DFT results

AMSET without the carriers' screening of phonons (r2SCAN's bands fitted to HSE06's, with spin-orbit coupling) run on GaLuO4Zn [R3m, #160] finished: μ_h (AMSET, 600 K) = 1 cm²/Vs, maximum p-type power factor at 600 K from AMSET = 7.2 μW/(cm K²), Seebeck coefficient calculated with AMSET at 600 K and a hole concentration of 10¹⁹ cm⁻³ = 626 μV K⁻¹, maximum p-type thermoelectric figure of merit at 600 K (assumed κ_L) = 0.40, hole drift mobility along the second-best axis at T = 600 K from AMSET = 1 cm²/Vs, 1/τ_POP (holes, pure crystal, 600 K) = 577.1 per ps
AMSET without the carriers' screening of phonons (r2SCAN's bands fitted to HSE06's, with spin-orbit coupling) run on HgP2 [Pna21, #33], temperature: 600, bands: hse06, carriers: holes, doping: 19 finished: μ_h (AMSET, 600 K) = 25 cm²/Vs, hole drift mobility along the second-best axis at T = 600 K from AMSET = 25 cm²/Vs, fraction of hole scattering due to polar phonons in the pure crystal at 600 K = 93 %, 1/τ_POP (holes, pure crystal, 600 K) = 102.6 per ps, hole mobility at p = 10¹⁹ cm⁻³ and 600 K (AMSET) = 21 cm²/Vs, p-type conductivity at p = 10¹⁹ cm⁻³ and 600 K (AMSET) = 34 S/cm
AMSET (r2SCAN's bands fitted to HSE06's, with spin-orbit coupling) run on CdO2Sr [R-3m, #166], temperature: 600, bands: hse06, carriers: holes, doping: 21 finished: μ_h (AMSET, 600 K) = 2 cm²/Vs, hole drift mobility along the second-best axis at T = 600 K from AMSET = 2 cm²/Vs, fraction of hole scattering due to polar phonons in the pure crystal at 600 K = 96 %, 1/τ_POP (holes, pure crystal, 600 K) = 593.9 per ps, hole mobility calculated with AMSET at 600 K for a carrier concentration of 10²¹ cm⁻³ = 8 cm²/Vs, hole conductivity σ_h at 600 K (n_h = 10²¹/cm³, AMSET) = 1314 S/cm